Computed values

* intermetallic La3Zn2Al4 [C2/m, No. 12]: r2SCAN shear modulus G 42.1 GPa, Young's modulus (Y) 103 GPa, Poisson's ratio ν 0.22, calculated density 4.97 g/cc, bulk modulus B 58.4 GPa, universal anisotropy 0.99
* C2H10Cl2N2 [P21/c]: r2SCAN+rVV10 shear modulus G 8.6 GPa, Young's modulus (Y) 22.8 GPa, Poisson's ratio ν 0.32, calculated density 1.51 g/cc, bulk modulus B 20.9 GPa, universal anisotropy 0.57
* BaMgAg2Au4 [R-3m]: r2SCAN density of states at the Fermi level with spin-orbit coupling 0.45 per eV per atom
* BaReO4 (barium rhenium oxide) [I4_1/a, No. 88]: r2SCAN TCW 0.56 K
* K2CdNiF6 [Fm-3m]: r2SCAN+U energy above the convex hull 13 meV/atom, calculated density 4.10 g/cc
* TlBiS2 [R-3m]: strained cells' stresses (r2SCAN) AMSET input longitudinal modulus 77 GPa
* Cl6CsCuI [P1, No. 1]: r2SCAN+rVV10 shifted to the HSE06 gap direct optical absorption onset E_onset at 1 μm⁻¹ 2.78 eV, computed onset–gap separation (E_onset − E_gap) 0.18 eV, direct optical absorption onset E_onset at 10 μm⁻¹ 3.80 eV, direct absorption coefficient at 589 nm 0.00 per μm, ideal solar cell efficiency η (thickness L = 0.5 μm, direct absorption) 6.6 %
* Ta2Se/monolayer GaTe: r2SCAN+rVV10 unrelaxed work of separation W_sep 0.291 J/m², interfacial separation d_int 3.499 Å, WF of the contact 3.760 eV, change in E_vac after adding the 2D layer 0.122 eV
* InGaAlSb3 [I4mm]: PBEsol E_form 0.0 eV per atom
* intermetallic Rh7Au [Fm-3m, No. 225]: PET-OMat-S (machine-learned potential) (remark: without LO-TO splitting) ω_max(Γ) 223 cm-1
* Ge2S14Y6Zn [P3, No. 143]: r2SCAN (remark: signs depend on the cell's orientation) Pockels coefficient r13 -2.10 pm/V, Pockels coefficient r51 -0.62 pm/V, Pockels coefficient r33 0.43 pm/V, Pockels coefficient r22 0.28 pm/V, Pockels coefficient r41 0.05 pm/V, Pockels coefficient r11 0.00 pm/V
* intermetallic CoNiPd2 [P4/mmm, No. 123]: r2SCAN + SOC spin contribution to the magnetization 0.80 T
* Ag2AuCu3In3Y3 [Imm2, No. 44]: r2SCAN+D3(BJ)-ATM+SOC E_form -0.4 eV per atom
* cubic Ba2BiO6Ta [Fm-3m, No. 225], conduction-band electrons: HSE06 + SOC peak relaxation-time-normalized power factor at 300 K 13 ×10¹⁰ W/(m K² s), peak relaxation-time-normalized power factor at 600 K 37 ×10¹⁰ W/(m K² s), peak relaxation-time-normalized power factor at 900 K 58 ×10¹⁰ W/(m K² s)
* Cu2InAlTe4 [I-42m], In vacancy, in the growth that favours it most: r2SCAN+rVV10 with HSE06 band edges (remark: further charges may be stable) defect formation energy of the 0 charge state for EF at the valence band edge 2.25 eV, defect formation energy of the -1 charge state for EF at the valence band edge 2.31 eV, defect formation energy of the -2 charge state for EF at the valence band edge 2.68 eV, defect formation energy of the -3 charge state for EF at the valence band edge 3.38 eV
* intermetallic Sr3Ni4In2 [C2/m, No. 12]: r2SCAN Sr 4d projected DOS at the Fermi level (states/eV per Sr atom) 0.39, Ni 3d projected DOS at the Fermi level (states/eV per Ni atom) 0.69, In 5s projected DOS at the Fermi level (states/eV per In atom) 0.050, In 5p projected DOS at the Fermi level (states/eV per In atom) 0.73